Simulation summary

MgHgTe2 [P3m1], at 4 GPa / SG4 / computed electronic band gap: 0.52 eV
Mg₅La₆Sb [Cmmm, #65] / DFT (r2SCAN) / cell volume per atom: 31.2 Å3/atom
ZnCdMgTe₃ [R3m, #160] / PET-OMAD-S (machine-learned potential) / lowest zone-center optical phonon frequency (negative if imaginary): 29.19 cm⁻¹ / orientation-averaged phonon thermal conductivity at 300 K: 4.589 W/(m·K) / lattice thermal conductivity perpendicular to the c axis at 300 K: 4.995 W/(m·K) / phonon thermal conductivity along the c-axis at 300 K: 3.779 W/(m·K) / isotropic average of the lattice thermal conductivity tensor at 300 K in the absence of isotopic disorder: 4.688 W/(m·K)
Sc₂Sr₃O₆ [I4/mmm, #139], substitutional N impurity at the O site, Wyckoff 4e, x = 0, y = 0, z = 0.3 / r2SCAN with HSE06 band edges (remark: further charges may be stable) / transition level (2+/0) above Ev: 1.14 eV / transition level (2+/0) below Ec: 2.91 eV / acceptor level (0/-) above Ev: 1.60 eV / acceptor level (0/-) below Ec: 2.45 eV
SnHfS₄ [C2/m, #12] / r2SCAN+rVV10 shifted to the HSE06 gap / RI (long-wavelength limit): 2.75 / electronic contribution to the dielectric constant: 7.57 / refractive index at 589 nm: 3.20 / long-wavelength refractive-index anisotropy: 0.383 / Δn at 589 nm: 0.876 / threshold energy for direct absorption of 1 per micrometer: 1.87 eV
Mn2HgC [R-3m] / PET-OMat-S (machine-learned potential) / elastic modulus C44: 42.63 GPa / Hill-averaged Poisson ratio: 0.281 / isotropic aggregate VP: 4.053 km/s / aggregate shear-wave velocity VS: 2.236 km/s / Debye temperature from elastic constants: 317.5 K
cubic Y2O3 [Ia-3], Ge on Y's site next to a vacancy of Y / hybrid DFT (HSE06) (remark: Ge_Y–v_Y(-4) may not be converged) / binding energy (Ge_Y⁻ + V_Y³⁻ → (Ge_Y–V_Y)⁴⁻, energy cost of separating the pair): -0.49 eV
SnGa₄ZnBeGeP₈ [P-42₁m, #113] / DFT (r2SCAN) / computed electronic band gap: 1.27 eV
C₁₈H₁₁BrN₃O₄Re [P-1, #2] / r2SCAN+rVV10 / Re 5d orbital occupancy per atom: 5.8 / band center ε_5d − E_VBM of occupied Re states: -2.14 eV / C 2p orbital occupancy per atom: 2.6 / band center ε_2p − E_VBM of occupied C states: -5.23 eV / O 2p orbital occupancy per atom: 4.5 / band center ε_2p − E_VBM of occupied O states: -5.53 eV
Zn₃Tb [Pnma, #62] / DFT (r2SCAN) / Tb 5d orbital occupancy per atom: 2.9 / barycentre of the filled part of the Tb 5d band referenced to the Fermi energy: -2.00 eV / Zn 3d orbital occupancy per atom: 9.9 / barycentre of the filled part of the Zn 3d band referenced to the Fermi energy: -7.30 eV
InCuSeS [I2₁2₁2₁, #24], absolute temperature 300 K / DFT (r2SCAN) / cutoff frequency for 50% of the phonon heat transport in 100 nm grains: 41 cm⁻¹ / cutoff frequency for 90% of the phonon heat transport in 100 nm grains: 83 cm⁻¹
BiCu₂In [Pmmn, #59] / PET-OMat-S (machine-learned potential) / lowest zone-center optical phonon frequency (negative if imaginary): 29.05 cm⁻¹
Ag₃YSe₃ [P-31m, #162] / DFT (r2SCAN) / electron effective mass: 0.17 m_0
Pd₂Pt₂Ba₂Sb₃ [I-4m2, #119] / OFR2 / near-Fermi-level density of states (DOS, window half-width ≈ 0.2 eV): 0.446 states/eV per atom
Ta₃FeN₆ [C2/m, #12] / r2SCAN+rVV10 / formation energy per atom: -1.04 eV atom⁻¹
InTlHf₂Sc₄ [P4/mmm, #123], +0.75% equibiaxial strain in (001) / HSE12s / cell volume per atom: 23.4 Å3/atom
Au₂SiS₃ [Cmc2₁, #36] / r2SCAN+rVV10 / minimum silicon–sulfur bond distance d_min: 2.13 Å / minimum gold–sulfur bond distance d_min: 2.33 Å
RhGaS₃ [Pnma, #62], conduction electrons / r2SCAN with spin–orbit coupling / peak relaxation-time-normalized power factor at 300 K: 27 ×10¹⁰ W/(m K² s) / peak relaxation-time-normalized power factor at 600 K: 50 ×10¹⁰ W/(m K² s) / peak relaxation-time-normalized power factor at 900 K: 58 ×10¹⁰ W/(m K² s)
CrCu₂S₄ [I-42m, #121] / r2SCAN with spin–orbit coupling (remark: The undoped crystal's own electrons and holes change the coefficient by 10 μV/K or more up to 10¹⁹ per cm³ at 600 K and up to 10²⁰ at 900 K, and the second set's often at heavier doping and lower temperature too. Those values hang on the gap, and on giving electrons and holes the same relaxation time. r2SCAN usually makes a gap too narrow. HSE06 gives these bands a gap of 1.15 eV) / σa/τ (undoped, 300 K): 0.0029 ×10¹⁸ per Ω m s / σa/τ (undoped, 600 K): 0.36 ×10¹⁸ per Ω m s / σa/τ (undoped, 900 K): 2.3 ×10¹⁸ per Ω m s / ratio of c-axis electrical conductivity to relaxation time at 300 K without doping: 0.00064 ×10¹⁸ per Ω m s / ratio of c-axis electrical conductivity to relaxation time at 600 K without doping: 0.062 ×10¹⁸ per Ω m s / ratio of c-axis electrical conductivity to relaxation time at 900 K without doping: 0.41 ×10¹⁸ per Ω m s
TlHgV2Br8 [P1] / r2SCAN+U+rVV10 / hole effective density of states (Nv) at 300 K: 7e+19 cm^-3 / splitting between the top valence band and the next same-spin band: 1.49 eV / energy separation between the spin-up and spin-down valence-band maxima: 0.55 eV
Au₂Cs₃Br [Immm, #71], at 4 GPa / r2SCANh / cell volume per atom: 37.1 Å3/atom
SiC [F-43m], S migration by the interstitial mechanism, 3C, charge 0 / DFT (r2SCAN) (remark: r2SCAN's barrier changed by +0.32 eV from the smaller supercell to the larger, so it may not be converged in the cell's size) / three-dimensional migration energy: 1.29 eV
triclinic samarium borate, substitutional Zr impurity at the Sm site, on the 2i (0.44, 0.22, 0.81) site / hybrid DFT (HSE06) (remark: 4f levels left out) / donor level (+/0) above Ev: 4.92 eV / donor level (+/0) below Ec: 2.04 eV
Pd₈Co [I4/mmm, #139], palladium 3d core state, reference: palladium, in space group 225 / DFT (r2SCAN) / BE relative to EF: 335.30 eV / core-level shift: 0.22 eV / initial-state contribution to the core-level shift: 0.10 eV / relaxation contribution to the binding energy shift: 0.12 eV